First-principles data

Sc2Hf4Al3 [P63/mcm] | DFT-PBEsol (remark: the magnetic order is undecided) | largest local moment: 0.07 Bohr magnetons | magnetization: 0.03 T | magnitude of the spin polarization at the Fermi level: 5 % | E(lowest non-FM order) − E(FM): 1 meV per magnetic atom